Calculated properties

crystal & symmetry & theory & result \\
\hline
marcasite FeTe2 & Pnnm & r2SCAN meta-GGA & unit-cell volume 126.9 Å³; number of atoms in the cell 6 \\
W4Cr & R-3m & MACE-MPA-0 (machine-learned potential) & unit-cell volume (hexagonal axes, Z = 3) 228.8 Å³; volume per atom 15.26 Å³ \\
LuScMn$_4$C$_4$ (lutetium scandium manganese carbide) & No. 22 & MACE-MPA-0 (machine-learned potential) & unit-cell volume 436.8 Å³; number of formula units Z 4 \\
Mn(BF4)F & P-1 & r2SCAN+U & unit-cell volume (14 atoms) 174.0 Å³ \\